First-principles data

Mg2Ga2SeS4 (P-3m1)
functional: r²SCAN+rVV10
band-gap shift per unit pressure: 66.3 meV/GPa
calculated band gap volume deformation potential: -2.82 eV
calculated slope of the minimum direct gap vs. ln(V/V_0): -2.82 eV
bulk modulus of elasticity: 42.6 GPa